First-principles data

Crystal	Space group	Case	Method	Peak thermoelectric power factor per relaxation time at 300 K [×10¹⁰ W/(m K² s)]	Peak thermoelectric power factor per relaxation time at 600 K [×10¹⁰ W/(m K² s)]
tetragonal Na₂SrP₄O₁₂	P4/nbm	hole-type charge carriers	HSE06+SOC	4.3	6.7